Computed values

orthorhombic Zn2La in Imma by DFT (r2SCAN) → shear modulus G 19 GPa, elastic modulus (E) 51 GPa